Simulation summary

Compound, Space group, Theory, Permittivity at 633 nm (ε1), Permittivity at 633 nm (ε2)
Ba2Ag3GaGe4, P-4m2, r2SCAN, 0.75, 12
ScInSn, P21/c, r2SCAN, -2.7, 32
Y3C2Bi, P63/mmc, r2SCAN, 8.2, 8.7
Sc2Pt2Zn15, R-3m, r2SCAN, -6.5, 15
NbPtAu, Cmcm, r2SCAN, -6.1, 24
Sr2PtGe3, Fmmm, r2SCAN, 5.6, 12
Y3Rh9B2As, P-3m1, r2SCAN, 1.2, 29
Ba3SiBr2, Immm, r2SCAN+rVV10, 4.3, 4.6
CaYPt4, F-43m, r2SCAN, 2.4, 20
ScAuZn4, P6/mmm, r2SCAN, -7.1, 17
RhAu2Zn2, Cmmm, r2SCAN, -10, 15
SmCd2, P6/mmm, r2SCAN, -6.0, 12